Q: What does r²SCAN give for InAlN2 (Pna21)?
A: The elastic constant C44 is 82.6 GPa, the elastic constant C55 is 78.1 GPa and the elastic constant C66 is 93.0 GPa.

Task: estimate the r²SCAN result for ilmenite-type calcium stannate(10-14) (outermost layer O, subsurface 2 O, from the bulk band edges).
Answer: surface electron affinity (EA) 3.3 eV

Task: estimate the r²SCAN result for ScPd2In4(100) (P4/mmm) (outermost layer PdIn2, subsurface ScPdIn2 and, on the other side, outermost layer ScPdIn2, subsurface PdIn2).
Answer: mean surface energy γ 0.96 J/m2 and average of the principal surface stresses (mean of both faces, tension positive) 1.5 N/m

Q: What does r²SCAN give for GdP7 (P21/c)?
A: The largest spin magnetic moment in an atom-centered sphere is 7.02 μB and the E(best non-AM order) − E(best AM order) is -0.2 meV per magnetic atom.

Q: What does HSE give for a substitutional As impurity at the N site in wurtzite aluminum nitride (P63mc) (remark: As_N can rearrange into a lower defect; at or just beyond a band edge in HSE06)?
A: The (0/−) thermodynamic transition level above the valence band edge is 5.73 eV and the (0/−) thermodynamic transition level below the conduction band edge is -0.13 eV.

Q: What does r²SCAN give for SrP3(001) (C2/m) (outermost layer Sr, subsurface 3 P)?
A: The outward displacement of the outermost Sr atoms relative to the slab centre is -0.31 angstrom.

Q: What does r²SCAN+U give for Na3Tl3PuI8 (R-3m)?
A: The Bader partial charge averaged over Na sites is 0.87 e, the Bader partial charge averaged over Tl sites is 0.61 e, the Bader partial charge averaged over Pu sites is 1.43 e and the Bader partial charge averaged over I sites is -0.74 e.

Q: What does HSEsol give for a substitutional As impurity at the Si site in Cu7Si (Fm-3m) (1 in 4)?
A: The mean density of states in a window of roughly ±0.4 eV centred on E_F is 0.190 states/eV per atom.

Q: What does r²SCAN give for ScPt5In2 (I4/mmm) (+0.75% biaxial strain in the (001) plane)?
A: The strain component in the direction normal to (001) is -0.891 %.

Q: What does r²SCAN+rVV10 give for Sr3Ag4Sb4(100) (Immm) (outermost layer Sr3Ag4Sb4, subsurface Sr3Ag4Sb4)?
A: The isotropic surface stress f (tensile positive) is 0.8 N/m.

Task: estimate the r²SCAN+U result for Na3Ca2MoO6 (C2/m).
Answer: volume per atom 13 Å³ per atom

Task: estimate the HSE result for BaTiAs2 (P63/mmc) (+3.6% biaxial strain in the (0001) plane, other dimensions held) (remark: without LO-TO splitting).
Answer: highest phonon wavenumber at q = 0 (without LO–TO splitting) 246 cm^-1

Task: estimate the r²SCAN result for Y4CoSn (C2/c).
Answer: largest spin magnetic moment in an atom-centered sphere 1.15 μB

Q: What does r²SCAN+U and HSE06 give for Ba2CrO4 (P21/c)?
A: The static dielectric constant κ is 20.

Task: estimate the GW (G0W0 from r²SCAN) result for Sr2YAg5S6 (C2/m).
Answer: computed lowest direct bandgap 2.46 eV, QP renormalization factor Z_VBM 0.76, Z_CBM 0.80, computed E_g^SOC 2.45 eV and computed min. direct gap (incl. SOC) 2.45 eV

Q: What does r²SCAN with hybrid band edges give for the a-Ho0.7Si0.3O1.65/gallium nitride insulator-semiconductor interface (remark: a learned potential made the glass; this method failed a lab check: barrier for electrons; 4f levels left out)?
A: The conduction band discontinuity ΔE_c (positive if higher in Ho0.7Si0.3O1.65) is 2.133 eV.

Task: estimate the r²SCAN result for Tl2SrSnO6 (R3).
Answer: distance to the convex hull 64 meV/atom, atomisation energy per atom 4.20 eV per atom, density 8.10 g/cm3 and formation energy with SOC -1.548 eV per atom

Task: estimate the r²SCAN result for Y3RuSn3 (C2/m).
Answer: ρλ figure of merit along the worst transport axis 46.1 ×10⁻¹⁶ Ω m² and current spin polarisation P 7 %

Task: estimate the r²SCAN result for BaSc2Si3O10 (P21/m).
Answer: maximum polar-mode LO frequency ω_LO 1099 cm^-1

Task: estimate the a learned potential result for non-crystalline Ge40Se32.8Te16.2Si11.
Answer: density 4.494 g/cm3, number density 34.39 atoms/nm³ and average coordination number 3.057

Q: What does r²SCAN give for LiAlSiGeO6 (P2) (-0.5% biaxial strain in the (010) plane)?
A: The volume per atom is 14 Å³ per atom.

Task: estimate the r²SCAN result for Na5Gd4Si4O16F (I-4).
Answer: mean on-site interatomic force constant (IFC) for Na 41 N/m, mean on-site interatomic force constant (IFC) for Gd 246 N/m, mean on-site interatomic force constant (IFC) for Si 751 N/m, mean on-site interatomic force constant (IFC) for O 270 N/m and mean on-site interatomic force constant (IFC) for F 81 N/m

Task: estimate the HSE result for TiWN (P4/nmm).
Answer: computed band-gap energy 0.0 eV

Task: estimate the r²SCAN+rVV10 result for Ba5InTe6 (C2/m).
Answer: centre of gravity of the occupied Te 5s states with respect to the top of the valence band -10.07 eV, 5p orbital population per Te atom (occupied states) 5.2 and centre of gravity of the occupied Te 5p states with respect to the top of the valence band -1.67 eV

Task: estimate the r²SCAN result for interstitial Ag in amorphous TeO2 (mean over sites) (remark: the same calculation in HSE06 failed its lab check; a learned potential made the glass).
Answer: (3+/2+) thermodynamic transition level above the valence band edge 1.03 eV, (2+/+) thermodynamic transition level above the valence band edge 0.15 eV, (+/0) thermodynamic transition level above the valence band edge 2.42 eV, (0/−) thermodynamic transition level above the valence band edge 1.40 eV, (3+/+) thermodynamic transition level above the valence band edge 0.59 eV and (+/−) thermodynamic transition level above the valence band edge 1.91 eV

Q: What does r²SCAN give for RaCuAl4Si2(0001) (R-3m)?
A: The work function Φ is 1.9 eV.

Q: What does PET-OMat-S (machine-learned potential) give for MgCo5 (P-62m)?
A: The arithmetic mean of the Voigt and Reuss shear moduli is 45.08 GPa, the VRH Young's modulus is 119.4 GPa, the C11 is 141.5 GPa, the C12 is 78.35 GPa, the C13 is 86.42 GPa and the C33 is 284.6 GPa.

Task: estimate the r²SCAN result for Fe2CoAl8 (C2/m).
Answer: volume per atom 14 Å³ per atom

Task: estimate the r²SCAN+rVV10 result for La5Sb4S (I4/m).
Answer: ρλ figure of merit along the worst transport axis 43.0 ×10⁻¹⁶ Ω m²

Q: What does r²SCAN with HSE06 band edges give for NbN on Ge(111) (remark: this method failed its lab check)?
A: The Schottky barrier to the conduction band is 0.58 eV and the Schottky barrier to the valence band is 0.07 eV.

Task: estimate the r²SCAN result for CrSi3 (P-1) (remark: the magnetic order is undecided).
Answer: magnetic moment 0.0 Bohr magnetons per atom

Q: What does r²SCAN+rVV10 with HSE06 band edges give for Fm-3m NaI(100) on I4/mmm Ca4As2O(001)?
A: The valence band discontinuity ΔE_v (positive if higher in NaI) is -1.84 eV and the conduction band discontinuity ΔE_c (positive if higher in NaI) is 0.772 eV.